Computed values

r2SCAN with HSE06's shift predicts that amorphous La68Al21Si11 oxide (remark: a learned potential made the glass) has a calculated optical band gap Eg from the Tauc plot of 5.371 eV and an index of refraction at 633 nm of 1.937.